Calculations on Ag₅SbS₄ (Immm, No. 71) with r2SCAN meta-GGA yield a theoretical least direct gap of 0.88 eV and a theoretical band gap with spin-orbit coupling of 0.08 eV. In experiments on Ag5SbS4 (stephanite, Cmc21), the band gap is 1.6 eV.